{"compound": "C14 LuTc2", "method": "r2SCAN", "mean Bader charge (Lu) [e]": 1.51, "mean Bader charge (Tc) [e]": -0.75}
{"compound": "Pd2NiGa", "space_group": "Fmmm", "method": "r2SCAN", "mean Bader charge (Pd) [e]": -0.38, "mean Bader charge (Ni) [e]": 0.12, "mean Bader charge (Ga) [e]": 0.64}
{"compound": "HfTi3Cu2", "space_group": "No. 99", "method": "r2SCAN", "mean Bader charge (Hf) [e]": 0.25, "mean Bader charge (Cu) [e]": -1.22}
{"compound": "Sc2NiAg", "space_group": "No. 123", "method": "r2SCAN", "mean Bader charge (Sc) [e]": 1.50, "mean Bader charge (Ni) [e]": -1.70, "mean Bader charge (Ag) [e]": -1.29}
{"compound": "Ca6AuZn5", "space_group": "No. 65", "method": "r2SCAN", "mean Bader charge (Ca) [e]": 1.31, "mean Bader charge (Au) [e]": -1.74, "mean Bader charge (Zn) [e]": -1.22}
{"compound": "MnNiZnGa", "space_group": "No. 216", "method": "r2SCAN", "mean Bader charge (Mn) [e]": 0.51, "mean Bader charge (Ni) [e]": -0.41, "mean Bader charge (Zn) [e]": 0.01, "mean Bader charge (Ga) [e]": -0.12}
{"compound": "FeZr4S8", "space_group": "No. 12", "method": "r2SCAN", "mean Bader charge (Fe) [e]": 0.97, "mean Bader charge (Zr) [e]": 2.07, "mean Bader charge (S) [e]": -1.16}
{"compound": "ZnGaAlTe4", "space_group": "No. 82", "method": "r2SCAN+rVV10", "mean Bader charge (Zn) [e]": 0.58, "mean Bader charge (Ga) [e]": 0.70, "mean Bader charge (Al) [e]": 1.98, "mean Bader charge (Te) [e]": -0.81}